Be3ZnCd2S4Se2 in P1
functional: HSE06
electron effective mass: 0.27 m_e

C10H4Br2N4S4 in P2_1/c, under 1 GPa
functional: HSE06+D3(BJ)
electron effective mass: 1.47 m_e

KAgZrF6 in P312
functional: r²SCAN
electron effective mass: 0.76 m_e

RbNaTlSb in R3m
functional: r²SCAN+rVV10
electron effective mass: 0.34 m_e

C20H11Br2NO2 in P-1
functional: r²SCAN+rVV10
electron effective mass: 6.80 m_e

rock-salt NaH
functional: r²SCAN
electron effective mass: 0.48 m_e

Ba3Ga3NbSi2O14 in P321
functional: r²SCAN
electron effective mass: 1.50 m_e

Sr(BrO3)2 in Cc
functional: r²SCAN
electron effective mass: 4.90 m_e

NaLi2AgI4 in I-42m
functional: GGA-PBEsol
electron effective mass: 0.31 m_e

chalcopyrite CdSiAs2
functional: TASK
electron effective mass: 0.11 m_e

Cs2NaPuCl6 in I4/m
functional: r²SCAN+rVV10
electron effective mass: 40.00 m_e

RbNiInBr6 in P312
functional: r²SCAN+U+rVV10
electron effective mass: 19.00 m_e